Simulation summary

Na4WO5 [P-1] by r2SCAN meta-GGA -> formation enthalpy -2.2 eV atom⁻¹